{"compound": "LuVIr2SbAs", "space_group": "P-4m2", "system": "temperature: 300", "method": "Boltzmann equation in PET-MAD, on a structure that the potential relaxed and DFT didn't", "mean lattice thermal conductivity at 300 K by the Boltzmann equation in a learned potential [W/(m K)]": 5.26, "lattice thermal conductivity in its best direction at 300 K by the Boltzmann equation in a learned potential [W/(m K)]": 5.60, "lattice thermal conductivity in its worst direction at 300 K by the Boltzmann equation in a learned potential [W/(m K)]": 4.59, "ratio of the best direction's lattice thermal conductivity to the worst's at 300 K by the Boltzmann equation in a learned potential": 1.22, "mean lattice thermal conductivity with one isotope of each element at 300 K by the Boltzmann equation in a learned potential [W/(m K)]": 5.27, "mean width of the phonons, as a share of their frequency, at 300 K by the Boltzmann equation in a learned potential [%]": 1.13}
{"compound": "Ce2Br5", "space_group": "P2_1/m", "method": "r2SCAN+U", "magnetisation [T]": 0.15}
{"compound": "Ba6Y2Ga4O15", "space_group": "P2/c", "method": "DFT-HSE06", "calculated band gap [eV]": 5.33}
{"compound": "AlB3SbAs3", "space_group": "Cm", "method": "AFQMC", "cohesive energy [eV/atom]": 4.103}
{"compound": "TiV2C3", "space_group": "P-3m1", "method": "phonons alone in PBEsol, at 300 K", "mean free path of electrons at 300 K [nm]": 3.3}
{"compound": "YSc2N3", "space_group": "P-3m1", "system": "point defect V_Y, in the growth environment that most promotes this defect", "method": "r2SCAN with HSE06 band edges", "formation energy with Fermi level in mid gap [eV]": 5.12}
{"compound": "chalcopyrite NaPN2", "space_group": "I-42d", "method": "DFT-HSE06", "calculated band gap [eV]": 6.16}
{"compound": "ordered Sr0.5Ca0.5O", "space_group": "P-3m1", "system": "ordered P-3m1 structure with 12% unlike-atom pairs", "method": "AM05", "remark": "doubtful: it includes the strain energy of another functional's geometry", "energy relative to the P-3m1 order with 25% unlike pairs [meV/atom]": 0.618}